DFT results

Compound & Symmetry & Method & Highest longitudinal-optic (LO) polar mode frequency [1/cm] \\
\hline
BaMn(BO3)2 & R-3 & r2SCAN+U and HSE06 & 1367 \\
GaAl2VO6 & R3 & r2SCAN+U and HSE06 & 815 \\
Ni2Mo3O8 & P63mc & r2SCAN+U and HSE06 & 838 \\
Li2TlPdBr6 & P-1 & r2SCAN+rVV10 and PBEsol+U & 295 \\
AgSb2O6 & C2/m & PBEsol+U & 638 \\
KFeSe2 & C2/c & r2SCAN+rVV10 and HSE06 & 303 \\
CdGe2O5 & P-1 & r2SCAN & 846 \\
BiMg2FeO6 & R3 & r2SCAN+U and HSE06 & 667 \\